Within r2SCAN, Ta6Nb6PdPt3 in #146 is found to have a cell volume per atom of 17.3 Å3/atom.
Na7H5O in #63 was studied in r2SCAN, where its cell volume per atom equals 14.0 Å3/atom.